First-principles data

When HfNbSi$_{2}$As$_{2}$ (P4mm, no. 99) is calculated with r2SCAN meta-GGA, the bulk modulus K is 146 GPa.
When YAg$_{2}$SbS$_{4}$ (P2/m, no. 10) is calculated with r²SCAN with spin–orbit coupling (remark: The undoped crystal's own electrons and holes change the coefficient by 10 μV/K or more up to 10¹⁸ per cm³ at 600 K and up to 10¹⁹ at 900 K, and the second set's often at heavier doping and lower temperature too. Those values hang on the gap, and on giving electrons and holes the same relaxation time. r2SCAN usually makes a gap too narrow. HSE06 gives these bands a gap of 0.79 eV), the undoped electrical conductivity over relaxation time at 300 K is 0.00015 ×10¹⁸ per Ω m s, the undoped electrical conductivity over relaxation time at 600 K is 0.050 ×10¹⁸ per Ω m s and the undoped electrical conductivity over relaxation time at 900 K is 0.53 ×10¹⁸ per Ω m s.
We ran r²SCAN+rVV10 on SrBi$_{2}$O$_{4}$ (C2/m, no. 12) and found that its V$_{zz}$(Sr) is 5.02 ×10²¹ V/m², its η$_{Q}$(Sr) is 0.48, its magnitude of the Sr quadrupole coupling constant is 37.1 MHz and its highest nuclear quadrupole resonance frequency of strontium is 6.06 MHz.
We ran DD-RSH-CAM on V$_{O}$ in Sr$_{2}$HfO$_{4}$ (I4$_{1}$/acd, no. 142) (16d site (0, 0.25, 0.29)) (remark: further charges may be stable; The perfect crystal gains by a distortion that a defect or a carrier set off in another calculation, so it is probably unstable at 0 K, and these numbers are for the undistorted form) and found that its ε(2+/+) − E$_{v}$ is 4.22 eV, its E$_{c}$ − ε(2+/+) is 2.65 eV, its ε(+/0) − E$_{v}$ is 5.08 eV and its E$_{c}$ − ε(+/0) is 1.79 eV.